Crystal & Symmetry & Functional & Remark & Result \\
\hline
cesium thallium tungsten fluoride (Cs₂TlWF₆) & Fm3̄m & r2SCAN+U & - & cell volume (Z = 4) 840.8 Å³ \\
ThGeTe & P4/nmm & r2SCAN+rVV10 & - & cell volume 163.3 Å³; number of formula units Z 2 \\
Re-Fe-Al compound Re₂FeAl & Pmmm & hybrid DFT (HSE06) & doubtful & cell volume 55.83 Å³; number of atoms in the cell 4 \\
rubidium iron fluoride (RbFeF₄) & C2/c & r2SCAN+U & - & cell volume (Z = 4) 368.2 Å³ \\
indium niobium oxide (InNbO₄) & C2/m & DFT (PBEsol) & - & cell volume 340.3 Å³; number of formula units Z 4 \\
copper silicide (Cu₇Si) & Fm3̄m & GFN1-xTB (tight binding) & - & cell volume (32 atoms) 445.6 Å³; volume per atom 13.92 Å³ \\
Cu-Pt compound CuPt & R3̄m & DFT (r2SCAN) & - & cell volume (hexagonal axes, Z = 6) 163.6 Å³ \\
KWO3 & Pm-3m & DFT (r2SCAN) & - & cell volume (Z = 1) 60.40 Å³ \\
Sc-Al-Sn compound Sc₅Al₂Sn & I4/mcm & DFT (r2SCAN) & - & cell volume 704.3 Å³; number of atoms in the cell 32 \\
LiCsTeBr₂Cl₄ & C2 & DFT (PBEsol) & - & cell volume (Z = 2) 605.1 Å³; volume per atom 33.62 Å³ \\
BiSbSeTe₂ & Cm & DFT (PBEsol) & - & cell volume (20 atoms) 616.1 Å³ \\
sodium lutetium sulfide (NaLuS₂) & R3̄m & r2SCANh & - & cell volume (hexagonal axes, 12 atoms) 259.2 Å³; volume per atom 21.60 Å³ \\
Sc-Rh-Pt-Pd compound ScRhPtPd & Pmmm & mBEEF & - & cell volume 60.65 Å³; number of formula units Z 1 \\
radium niobium molybdenum oxide (Ra₂NbMoO₆) & Fm3̄m & r2SCAN+U & - & cell volume 576.4 Å³; number of atoms in the cell 40 \\
lead zirconium fluoride (PbZrF₆) & Fm3̄m & DFT (PBEsol) & - & cell volume 706.2 Å³; number of formula units Z 4; volume per atom 22.07 Å³ \\
Fe-Co-Pt-Ni compound FeCoPt₄Ni₄ & P4mm & EAM (force field) & doubtful: it relaxed to a cell whose proportions differ from the given one's by over 8% & cell volume 121.8 Å³; number of atoms in the cell 10 \\
strontium copper oxide (SrCu₂O₄) & I4₁/amd & r2SCAN+U & - & cell volume (28 atoms) 394.2 Å³ \\
Zr-Hf-Ru compound ZrHfRu₂ & Fm3̄m & optB88-vdW & - & cell volume (16 atoms) 277.2 Å³; volume per atom 17.33 Å³ \\
NaBiWO₈S & I4̄ & DFT (r2SCAN) & - & cell volume 303.8 Å³; number of formula units Z 2 \\
palladium gallium telluride (Pd₈Ga₂Te) & Imma & DFT (r2SCAN) & - & cell volume (Z = 4) 701.8 Å³ \\
protactinium uranium hafnium phosphide (Pa₂U₂Hf₅P₁₀) & P1̄ & DFT (r2SCAN) & - & cell volume (19 atoms) 393.1 Å³; volume per atom 20.69 Å³ \\
Ni-Ag-Cu compound NiAgCu₃ & Cm & EAM (force field) & - & cell volume (Z = 2) 130.5 Å³ \\
gadolinium rhenium oxide (Gd₃ReO₇) & Cmcm & PBE+U & - & cell volume (44 atoms) 607.6 Å³; volume per atom 13.81 Å³ \\
Hf3SiNb2N6 & P-3m1 & DFT (PBEsol) & - & cell volume 126.9 Å³; number of formula units Z 1 \\
barium aluminum titanium oxide (BaAl₂Ti₂O₈) & P3̄ & hybrid DFT (HSE06) & - & cell volume 212.8 Å³; number of atoms in the cell 13 \\
GeSi₇ & R3m & PET-OMat-S (machine-learned potential) & - & cell volume (hexagonal axes) 498.5 Å³; number of atoms in the cell 24 \\
Bi₂MgSrLi₅Sb & R3m & HSE06+D3 & - & cell volume (hexagonal axes) 631.8 Å³; number of formula units Z 3; volume per atom 21.06 Å³ \\
tantalum gold carbide (Ta₃Au₂C₂) & R3̄m & DFT (r2SCAN) & - & cell volume (hexagonal axes, 21 atoms) 296.9 Å³ \\
KLaSn2O6 & P4/mmm & DFT (PBEsol) & - & cell volume 134.0 Å³; number of atoms in the cell 10 \\
Sc-Cu-In compound ScCuIn & F4̄3m & optB88-vdW & - & cell volume 245.0 Å³; number of formula units Z 4 \\
lead scandium tantalum oxide (Pb₂ScTaO₆) & Pmm2 & DFT (LDA) & - & cell volume 131.0 Å³; number of atoms in the cell 10; volume per atom 13.10 Å³ \\
W-Nb compound WNb & Cmm2 & DFT (r2SCAN) & - & cell volume 268.9 Å³; number of formula units Z 8 \\